- Ga1 Hf4 S8 (#216): PBEsol Poisson's ratio (Hill average) 0.289, longitudinal speed of sound in a polycrystal 3.629 km/s, transverse speed of sound in a polycrystal 1.978 km/s, elastic Debye temperature 239.1 K
- Cr2 Ta1 (#227): PBEsol Poisson's ratio (Hill average) 0.357, longitudinal speed of sound in a polycrystal 5.641 km/s, transverse speed of sound in a polycrystal 2.659 km/s, elastic Debye temperature 375.0 K
- Li1 Ru1 Si1 V1 (#216), on the lattice of LiTaRuSi: r2SCAN Poisson's ratio (Hill average) 0.249, longitudinal speed of sound in a polycrystal 6.280 km/s, transverse speed of sound in a polycrystal 3.631 km/s, elastic Debye temperature 502.4 K
- Ba2 O6 Ta1 Zr1 (#225): PBEsol Poisson's ratio (Hill average) 0.277, longitudinal speed of sound in a polycrystal 6.298 km/s, transverse speed of sound in a polycrystal 3.498 km/s, elastic Debye temperature 480.8 K